NH₄VBP₂O₈(OH) (P2₁/c, No. 14) was studied in r²SCAN+U, where its unit cell volume (76 atoms) equals 741.0 Å³.